When Hf4Cu2AsP (space group No. 6) is calculated with r2SCAN meta-GGA, the computed bandgap is 0.00 eV.
When Tl2RhS3 (space group P21/m) is calculated with HSE06 hybrid DFT, the computed bandgap is 0.00 eV.